{"compound": "Al2SSe3Zn", "space_group": "P1, #1", "system": "p-type conduction", "method": "r2SCAN + spin-orbit coupling", "Seebeck coefficient at 300 K (doping 1e+18 per cm³) [μV/K]": 638, "Seebeck coefficient at 300 K (doping 1e+19 per cm³) [μV/K]": 442, "Seebeck coefficient at 300 K (doping 1e+20 per cm³) [μV/K]": 261, "Seebeck coefficient at 300 K (doping 1e+21 per cm³) [μV/K]": 109}
{"compound": "CeHgNi", "space_group": "P-62m, #189", "method": "r2SCAN meta-GGA", "volume [Å³/atom]": 20}
{"compound": "Pt2Y3Zn9", "space_group": "Immm, #71", "method": "r2SCAN meta-GGA", "energy of formation [eV/atom]": -0.6}
{"compound": "Al6Ge5", "space_group": "R-3c, #167", "system": "p-type conduction", "method": "r2SCAN + spin-orbit coupling", "remark": "The undoped crystal's own electrons and holes change the coefficient by 10 μV/K or more up to 10¹⁸ per cm³ at 600 K and up to 10¹⁹ at 900 K, and the second set's often at heavier doping and lower temperature too. Those values, of which some even have their sign reversed, hang on the gap, and on giving electrons and holes the same relaxation time. r2SCAN usually makes a gap too narrow. HSE06 gives these bands a gap of 0.78 eV", "Seebeck coefficient at 900 K (doping 1e+18 per cm³) [μV/K]": -42, "Seebeck coefficient at 900 K (doping 1e+19 per cm³) [μV/K]": 327, "Seebeck coefficient at 900 K (doping 1e+20 per cm³) [μV/K]": 277, "Seebeck coefficient at 900 K (doping 1e+21 per cm³) [μV/K]": 146}
{"compound": "ClCuLaNb2O7", "space_group": "Pbam, #55", "method": "r2SCAN meta-GGA", "hole mass (along b) [m_e]": 2.9, "hole mass (along a) [m_e]": 16, "hole mass (along c) [m_e]": 27}
{"compound": "Ba8Ag3Au", "space_group": "R-3m", "method": "r2SCAN+rVV10", "exfoliation energy [meV/Å²]": 31.0, "exfoliation energy [meV/atom]": 205, "layer states at Fermi level [per eV per atom]": 0.76, "layer work function [eV]": 2.55, "layer thickness between outermost nuclei [Å]": 3.49}
{"compound": "Ba2CoF6", "space_group": "C2/m, #12", "method": "r2SCAN+U", "largest spin moment within a sphere [μB]": 2.61}
{"compound": "C2CaO6Sr", "space_group": "Pmc2_1, #26", "system": "(1 0 1) slab", "method": "r2SCAN+rVV10", "surface energy [J/m2]": 0.9}
{"compound": "huntite-type Al3B4O12Tm", "method": "HSE06 hybrid DFT", "remark": "4f levels left out", "theoretical least direct gap [eV]": 7.70}
{"compound": "BaBr6Tc", "space_group": "C2/m, #12", "method": "r2SCAN+rVV10", "mean Bader charge (Ba) [e]": 1.63, "mean Bader charge (Tc) [e]": 1.42, "mean Bader charge (Br) [e]": -0.51}
{"compound": "F3OV", "space_group": "Cmcm, #63", "expt.": "F3OV (phase not stated): density = 2.459 g/cm³ (293 K, pycnometry)", "method": "r2SCAN+U+rVV10", "density [g/cm³]": 3.18}
{"compound": "BiMgSbSr2", "space_group": "Cmc2_1, #36", "system": "Mg vacancy (V(Mg))", "method": "r2SCAN+rVV10 with HSE06 band edges", "remark": "further charges may be stable", "unpaired electrons (charge -1)": 1, "unpaired electrons (charge -2)": 0.00}